First-principles data

1. lutetium indium oxide LuInO$_{3}$ (space group #36): r²SCAN+D3(BJ) unit-cell volume 266.5 Å³, number of atoms in the cell 20
2. SrCa$_{6}$ intermetallic (space group #148): r2SCAN unit cell volume (hexagonal axes, Z = 3) 945.9 Å³, volume per atom 45.04 Å³
3. barium yttrium manganese oxide BaYMnO$_{4}$ (space group #62): PBE+U unit cell volume 386.7 Å³, number of atoms in the cell 28
4. TiCo6Ga (space group Fm-3m): PBEsol volume of the unit cell (32 atoms) 355.8 Å³
5. O6 Si2 Zr1 (space group #21): SevenNet-0+D3(BJ) (machine-learned potential) unit cell volume 314.2 Å³, number of atoms in the cell 18, volume per atom 17.45 Å³
6. sodium lead antimonide NaPbSb (space group #186): PET-OMAD-S (machine-learned potential) cell volume 187.7 Å³, number of formula units Z 2, volume per atom 31.29 Å³
7. Al1 As8 B7 (space group #44): PBE+D3(BJ) conventional cell volume (Z = 2) 588.2 Å³, volume per atom 18.38 Å³
8. Ga5 Sb3 Sn1 Te1 (space group #1): r²SCAN+rVV10 cell volume V (Z = 1) 288.5 Å³, volume per atom 28.85 Å³
9. Ga5P4As (space group R3m): GFN1-xTB (tight binding) cell volume (hexagonal axes) 683.0 Å³, number of formula units Z 3, volume per atom 22.77 Å³
10. sodium lead mercury chloride Na$_{2}$PbHgCl$_{6}$ (space group #146): MACE-MPA-0 (machine-learned potential) unit-cell volume (hexagonal axes) 845.8 Å³, number of atoms in the cell 30
11. Al1 As1 Ga1 P1 (space group #25): r2SCAN unit cell volume 86.25 Å³, number of atoms in the cell 4
12. ruthenium(III) iodide (space group #193): rev-vdW-DF2 unit cell volume 254.9 Å³, number of formula units Z 2